First-principles data

We ran rev-vdW-DF2 on hexagonal GeSiC₂ [P-6m2] and found that its volume of the unit cell is 60.22 Å³ and its number of atoms in the cell is 4.
When monoclinic Al₄PtNi [P2/m] is calculated with r²SCAN, the volume of the unit cell (6 atoms) is 84.45 Å³ and the volume per atom is 14.08 Å³.
When trigonal ZnTa₂₇WSi₈N₄₀ [P3m1] is calculated with r²SCAN, the volume of the unit cell is 843.9 Å³, the number of atoms in the cell is 77 and the volume per atom is 10.96 Å³.
We ran r²SCAN on tetragonal Tl₃Fe₄F₁₃ [I4/mmm] and found that its volume of the unit cell is 539.6 Å³ and its number of formula units Z is 2.
When trigonal Ag₂TcF₆ [P-3m1] is calculated with GGA-PBEsol, the volume of the unit cell is 113.8 Å³ and the number of atoms in the cell is 9.
When orthorhombic Ti₃Ru₄Ge [Pmmm] is calculated with r²SCAN, the volume of the unit cell (Z = 1) is 113.1 Å³ and the volume per atom is 14.14 Å³.
When cubic Ca₂AlTaO₆ [Fm-3m] is calculated with Hartree-Fock, the volume of the unit cell is 454.0 Å³ and the number of formula units Z is 4.
When Ti2ZrMoN4 [P-6m2] is calculated with PET-OMAD-S (machine-learned potential), the volume of the unit cell is 81.59 Å³ and the number of atoms in the cell is 8.